Crystal & Method & Interface energy [J/m2] \\
\hline
LaC$_2$/3C-SiC (110) interface & r2SCAN & 1.79 \\